monoclinic TiSnO₄ (titanium tin oxide) (No. 8) | r2SCAN shifted to the HSE06 gap | threshold energy for direct absorption of 1 per micrometer: 4.38 eV | calculated onset–gap separation (E_onset − E_gap): 0.71 eV | threshold energy for direct absorption of 10 per micrometer: 4.84 eV | direct optical absorption coefficient α at λ = 589 nm: 0.00 per μm | ideal solar cell efficiency for a 0.5 μm thick absorber with direct absorption only: 0.0 %
HfO₂(110) (polar orthorhombic hafnia type)–W(110) interface | r2SCAN+rVV10 with HSE06 band edges | electron injection barrier: 2.30 eV
trigonal Be₃Mg₃SeTe₅ (No. 156) | PBEsol | ρ_calc: 4.295 g/cc | average nearest-neighbor distance: 2.490 angstrom | unit cell dimension a: 4.159 angstrom | unit cell dimension c: 21.09 angstrom | average Mg-site bond length (4 nearest neighbors): 2.684 angstrom
monoclinic TaFe₂Pd₈ intermetallic (No. 12) | r2SCAN + spin-orbit coupling | theoretical (BH)_max: 59 kJ/m³ | spin magnetization: 0.55 T
triclinic B₂CuO₆Sn (No. 2) | r2SCAN+U | unsigned on-site spin magnetic moment (Cu, w/ SOC): 0.77 Bohr magnetons
monoclinic Ba₂ZnO₃ (barium zinc oxide) (No. 15) | HSE06 | calculated minimum direct energy gap: 4.42 eV
tetragonal ordered SrBr₀.₅Cl₁.₅ (No. 115) | LDA | speed of sound (longitudinal, polycrystalline): 4.119 km/s | polycrystalline transverse sound velocity: 1.991 km/s | θ_D^el: 221.0 K
malayaite (CaO₅SiSn), (1 0 0) face, top layer O, then O and CaSnSiO | r2SCAN | surface energy: 0.84 J/m2